Computed values

[r²SCAN] CsCmMo2O8 in Pccm: conventional cell volume (24 atoms) = 403.7 Å³, volume per atom = 16.82 Å³
[PBE+U] CdNi2S2O10 in Fddd: conventional cell volume (120 atoms) = 1352 Å³